{"formula": "Hf₃S (hafnium sulfide)", "sg": "R3̄c, #167", "xc": "DFT (PBEsol)", "cell volume (hexagonal axes) [Å³]": 483.4, "number of atoms in the cell": 24}
{"formula": "RbPt4P", "sg": "P-1", "xc": "DFT (r2SCAN)", "cell volume V [Å³]": 323.5, "number of atoms in the cell": 12}
{"formula": "CaGa2Ge", "sg": "P4/mmm", "xc": "DFT (PBEsol)", "volume of the unit cell [Å³]": 77.97, "number of atoms in the cell": 4, "volume per atom [Å³]": 19.49}
{"formula": "PrIrAl₆ intermetallic", "sg": "P4/mmm, #123", "xc": "DFT (r2SCAN)", "unit cell volume (Z = 1) [Å³]": 153.0, "volume per atom [Å³]": 19.13}
{"formula": "Mn₂AlSi (manganese aluminum silicide)", "sg": "P4/mmm, #123", "xc": "PET-OMat-S (machine-learned potential)", "unit-cell volume (4 atoms) [Å³]": 47.59}
{"formula": "Ta₅In₃ intermetallic", "sg": "Cmmm, #65", "xc": "DFT (PBEsol)", "unit-cell volume [Å³]": 297.2, "number of formula units Z": 2}
{"formula": "SrIn₅ intermetallic", "sg": "P6/mmm, #191", "xc": "DFT (PBEsol)", "cell volume (6 atoms) [Å³]": 160.1}
{"formula": "Sc₂ZnS₄ thiospinel", "xc": "vdW-DF2", "unit cell volume [Å³]": 1239, "number of atoms in the cell": 56}